Simulation summary

HSE03 run on GaZnCoCu in F-43m (remark: other calculations of this phase find no net moment) finished: total magnetic moment = 1.68 μB/formula unit
DFT-HSE06 run on Sr2AlTaN4 in I-4 finished: total magnetic moment = 0.00 μB/formula unit
DFT-r2SCAN run on ZrCaN2 in R-3m finished: total magnetic moment = 0.00 μB/formula unit
r2SCAN+rVV10 run on WSnO3 in R-3 finished: total magnetic moment = 0.00 μB/formula unit